Calculated properties

r2SCAN run on LaAuSn in P-6m2, no. 187 finished: volume of the unit cell = 80.10 Å³, number of atoms in the cell = 3
MACE-MPA-0+D3(BJ) (machine-learned potential) run on AgH2OCl in Cmcm finished: volume of the unit cell = 551.8 Å³, number of formula units Z = 8
r2SCAN run on PrMgTl in P-62m, no. 189 finished: volume of the unit cell = 248.1 Å³, number of formula units Z = 3, volume per atom = 27.57 Å³
SevenNet-0 (machine-learned potential) run on CoNi3Al4 in Im-3m, no. 229 finished: volume of the unit cell (Z = 2) = 191.0 Å³
SevenNet-l3i5 (machine-learned potential) run on BaSc4Si3 in P4/mmm finished: volume of the unit cell (Z = 1) = 193.7 Å³
EAM (force field) run on W2Ni in I4/mcm, no. 140 finished: volume of the unit cell (Z = 4) = 171.3 Å³
r2SCAN run on Nb3AuC2 in P63/mmc, no. 194 finished: volume of the unit cell (12 atoms) = 166.1 Å³
LDA run on Sc3TaO in Pm-3m, no. 221 finished: volume of the unit cell (Z = 1) = 80.81 Å³
r2SCAN run on Ca2NiAg in Pnma, no. 62 finished: volume of the unit cell (16 atoms) = 398.2 Å³, volume per atom = 24.89 Å³
r2SCAN+D3(BJ) run on GaB5N5P in P3m1, no. 156 finished: volume of the unit cell = 121.0 Å³, number of atoms in the cell = 12, volume per atom = 10.08 Å³
PBE run on Sn5C in P3m1, no. 156 finished: volume of the unit cell = 180.6 Å³, number of atoms in the cell = 6
PBEsol run on RbScTe2 in R-3m, no. 166 finished: volume of the unit cell (hexagonal axes) = 393.3 Å³, number of atoms in the cell = 12